Simulation summary

| Crystal | Functional | Remark | Result | experiment |
|---|---|---|---|---|
| Fm-3m TaC(100) on P21/c Ba3As14(001) | r²SCAN+rVV10 with HSE06 band edges | this method failed a lab check: a barrier's change between two metals on one substrate | n-type Schottky barrier 0.99 eV; p-type Schottky barrier 0.77 eV | - |
| Ir(100) on a monoclinic Ga2O3(100) substrate | r²SCAN+rVV10 with HSE06 band edges | this method failed a lab check: a barrier's change between two metals on one substrate | n-type Schottky barrier 0.78 eV; p-type Schottky barrier 3.39 eV | Ir on Ga2O3 (β): Schottky barrier for electrons = 1.29 eV (n-type, e-beam evaporated contact, ideality factor 1.45, I-V) |
| Nb2O5(111)/Os(0001) interface | r²SCAN+rVV10 with HSE06 band edges | - | n-type Schottky barrier 0.54 eV | - |
| ZrSi2/AlGaAs2(001) contact | r²SCAN with HSE06 band edges | this method failed a lab check: a barrier's change between two contacts on one III–V crystal; this method failed a lab check: a barrier's change between two nitrides or other such compounds on Si or Ge | n-type Schottky barrier 0.796 eV; p-type Schottky barrier 0.943 eV | - |
| baddeleyite-type ZrO2(111)/Ni(111) interface | r²SCAN+rVV10 with HSE06 band edges | - | n-type Schottky barrier 1.53 eV | Ni on ZrO2: Schottky barrier for electrons = 3.2 eV (ALD film on (100) Si, internal photoemission) |
| CaSi/CdTe(001) contact | r²SCAN with HSE06 band edges | this method failed a lab check: a barrier's change between two contacts on one III–V crystal; this method failed a lab check: a barrier's change between two nitrides or other such compounds on Si or Ge | n-type Schottky barrier 0.00309 eV; p-type Schottky barrier 1.24 eV | - |
| Ag(111) on a NaO(10-10) substrate | r²SCAN+rVV10 with HSE06 band edges | this method failed a lab check: a barrier's change between two metals on one substrate | n-type Schottky barrier 2.09 eV; p-type Schottky barrier 1.88 eV | - |
| Pt(100) on a BaCO3(101) substrate | r²SCAN+rVV10 with HSE06 band edges | this method failed a lab check: a barrier's change between two metals on one substrate | n-type Schottky barrier 3.64 eV; p-type Schottky barrier 2.63 eV | - |
| BaPd(010) on a WS2(0001) substrate | r²SCAN+rVV10 with HSE06 band edges | this method failed a lab check: a barrier's change between two metals on one substrate | n-type Schottky barrier 0.396 eV; p-type Schottky barrier 1.11 eV | - |
| Pd(110) on a BiGaO3(001) substrate, lattice match 2 | r²SCAN+rVV10 with HSE06 band edges | this method failed a lab check: a barrier's change between two metals on one substrate | n-type Schottky barrier 1.02 eV; p-type Schottky barrier 1.92 eV | - |
| YF3(111)/TiAl(101) interface | r²SCAN+rVV10 with HSE06 band edges | - | n-type Schottky barrier 3.33 eV | - |
| Ta on InAlAs2(110) | r²SCAN with HSE06 band edges | this method failed a lab check: a barrier's change between two contacts on one III–V crystal; this method failed a lab check: a barrier's change between two nitrides or other such compounds on Si or Ge | n-type Schottky barrier 0.66 eV; p-type Schottky barrier 0.70 eV | - |